Computed values

K2CrMnF8 (space group P21/c) was studied in PBE+U, where its volume of the unit cell (Z = 2) equals 359.0 Å³.
Within MACE-MPA-0 (machine-learned potential), WMoRh2 (space group Pmm2) is found to have a conventional cell volume of 59.34 Å³ and a number of formula units Z of 1.
Zn2In2O5 (space group No. 8) was studied in r²SCAN, where its volume of the unit cell (54 atoms) equals 695.0 Å³ and its volume per atom equals 12.87 Å³.
Within PET-OMat-S (machine-learned potential), MnP-type PtGe (space group Pnma) is found to have a unit cell volume (Z = 4) of 134.7 Å³.
Within LDA, Ni2Au (space group No. 139) is found to have a unit-cell volume (Z = 2) of 74.13 Å³.
Within r²SCAN, CuCr4RhSe8 (space group No. 216) is found to have a cell volume V of 1133 Å³ and a number of formula units Z of 4.
Mg2Cd2ZnTe5 (space group No. 44) was studied in PET-OMat-S (machine-learned potential), where its unit cell volume equals 684.1 Å³ and its number of formula units Z equals 2.
Within GGA-PBEsol, InGaP2 (space group No. 156) is found to have a conventional cell volume (4 atoms) of 90.75 Å³.
MgLa3O (space group No. 47) was studied in optB86b-vdW, where its volume of the conventional unit cell (Z = 1) equals 133.8 Å³.
Within r²SCAN, Nb3MoCN2 (space group I4mm) is found to have a unit cell volume (Z = 2) of 166.3 Å³.
Ni3SnBi (space group No. 62) was studied in r²SCAN+rVV10, where its cell volume (20 atoms) equals 310.4 Å³ and its volume per atom equals 15.52 Å³.
Hf4BN2 (space group No. 63) was studied in r²SCAN, where its volume of the unit cell (28 atoms) equals 380.5 Å³.
Within r²SCAN, Fe3Rh2Pd3 (space group Pmmm) is found to have a unit-cell volume (Z = 1) of 111.7 Å³.
Within r²SCAN+rVV10, (NO2)BiF6 (space group No. 65) is found to have a unit cell volume of 271.2 Å³ and a number of atoms in the cell of 20.
Cu2SrCaMg2Si2N6 (space group No. 5) was studied in HSE, where its unit cell volume equals 340.4 Å³ and its number of formula units Z equals 2.
Within HSE06+D3, chalcopyrite AgAlS2 (space group I-42d) is found to have a unit-cell volume of 328.3 Å³ and a number of atoms in the cell of 16.
Within PBE+D3(BJ), Janus SnSSe (space group P3m1) is found to have a unit cell volume of 72.14 Å³, a number of atoms in the cell of 3 and a volume per atom of 24.05 Å³.
Within r²SCAN, Pt5Cu (space group Cmmm) is found to have a unit cell volume of 177.0 Å³ and a number of formula units Z of 2.
Within r²SCAN, Mo3GeSi5 (space group No. 107) is found to have a volume of the unit cell of 245.8 Å³ and a number of formula units Z of 2.
Zr2PtSiGe (space group No. 87) was studied in HSE, where its cell volume equals 686.4 Å³, its number of atoms in the cell equals 40 and its volume per atom equals 17.16 Å³.
Within PBE+D3(BJ), B2 LuAu (space group No. 221) is found to have a unit cell volume (2 atoms) of 42.58 Å³.
Within r²SCAN, La(SeO3)F (space group No. 14) is found to have a cell volume V (72 atoms) of 1094 Å³.
Within optB88-vdW, SnMoSe4 (space group No. 187) is found to have a unit cell volume (6 atoms) of 144.2 Å³.
Within r²SCAN+rVV10, Li2Ca2Sn2Te5 (space group P-3m1) is found to have a volume of the unit cell of 324.8 Å³ and a number of atoms in the cell of 11.